[r²SCAN0] cubic Ba8Zr7WO24 (barium zirconium tungsten oxide) (Pm-3m): net moment per formula unit = 0.00 μB
[r²SCAN+rVV10] tetragonal In2SiTe (I-42d): net moment per formula unit = 0.00 μB
[r2SCAN] Zr2Pt3Si (R-3m): net moment per formula unit = 1.16 μB
[PBE+U] NaRh3Cr2O8 (R3m): net moment per formula unit = 0.00 μB
[WC] TiCrN2 (P4/mmm) (remark: other calculations of this phase find no net moment): net moment per formula unit = 2.47 μB
[PBE] hexagonal Lu-Co-Ga compound Lu2CoGa3 (P6_3/mmc): net moment per formula unit = 0.22 μB
[r2SCAN] tetragonal CsNi12N4 (cesium nickel nitride) (P4/mmm) (remark: the magnetic order is undecided): net moment per formula unit = 8.37 μB
[vdW-DF-C09] orthorhombic Sr3Fe2O5 (strontium iron oxide) (Immm) (remark: other calculations of this phase find no net moment): net moment per formula unit = 6.16 μB
[HSEsol] cubic HgCd3Te4 (mercury cadmium telluride) (P-43m): net moment per formula unit = 0.00 μB
[r2SCAN] rhombohedral NbAg2SbO6 (R3): net moment per formula unit = 0.00 μB
[r²SCAN+U] rhombohedral Fe2GaCrO6 (iron gallium chromium oxide) (R3): net moment per formula unit = 3.0 μB
[r2SCAN] hexagonal TlFeO2 (thallium iron oxide) (P-62c): net moment per formula unit = 0.00 μB
[vdW-DF2] tetragonal Rh-Ni-Pt compound Rh10NiPt (I4/mmm) (remark: another spin order may be lower): net moment per formula unit = 1.43 μB
[r2SCAN] FePt2Ni5 (P4/mmm) (remark: another spin order may be lower): net moment per formula unit = 7.62 μB
[r²SCAN+U] tetragonal CsFeF4 (cesium iron fluoride) (P4/mmm): net moment per formula unit = 0.00 μB
[r²SCANh] tetragonal K2LiAlP2 (potassium lithium aluminum phosphide) (P-4m2): net moment per formula unit = 0.00 μB
[LDA] tetragonal monostrontium ruthenate (I4/mcm): net moment per formula unit = 1.15 μB
[HSE06] monoclinic Ge2As2O7 (C2/c): net moment per formula unit = 0.00 μB
[r2SCAN] orthorhombic LaRh2O5 (lanthanum rhodium oxide) (Pnma): net moment per formula unit = 1.00 μB
[r2SCAN] tetragonal Mn-Fe-Co-Al compound MnFe2CoAl4 (P4/mmm): net moment per formula unit = 1.72 μB
[r²SCAN+rVV10] orthorhombic HfLuK2O3N (Pnma): net moment per formula unit = 0.00 μB
[PBEsol] orthorhombic FeVAs2 (iron vanadium arsenide) (Pmn2_1): net moment per formula unit = 2.42 μB
[r²SCAN+rVV10] tetragonal ZnWS4 (zinc tungsten sulfide) (I-4): net moment per formula unit = 0.00 μB
[r2SCAN] Ag2SiP2 (I-42d): net moment per formula unit = 0.00 μB
[LDA+U] CuBi2CrO6 (C2/m) (remark: doubtful; another spin order may be lower): net moment per formula unit = 1.00 μB
[r2SCAN] trigonal ZrGe2O6 (P-31m): net moment per formula unit = 0.00 μB
[r2SCAN] hexagonal Hf-Re compound Hf9Re5 (P6_3/mmc): net moment per formula unit = 0.00 μB
[PBE+U] rock-salt manganous oxide (remark: in its own antiferromagnetic order): net moment per formula unit = 0.00 μB
[PBEsol] orthorhombic Ir-Co-Ag compound IrCo5Ag2 (Amm2) (remark: another spin order may be lower): net moment per formula unit = 9.74 μB
[r2SCAN] hexagonal Ce-Ni compound CeNi5 (P6/mmm): net moment per formula unit = 1.13 μB
[r2SCAN] trigonal Fe-Pd compound Fe6Pd (P-3m1): net moment per formula unit = 17.58 μB
[r²SCAN+D4] monoclinic Bi2Ge3Se6 (C2/m): net moment per formula unit = 0.00 μB